Calculated properties

Within r2SCAN, zinc molybdenum nitride (Zn3MoN4) (space group Pmn2_1) is found to have a volume of the conventional unit cell (Z = 2) of 194.1 Å³ and a volume per atom of 12.13 Å³.
Within PBE+U, SnZrO3 (space group Pm-3m) is found to have a volume of the unit cell of 72.65 Å³, a number of formula units Z of 1 and a volume per atom of 14.53 Å³.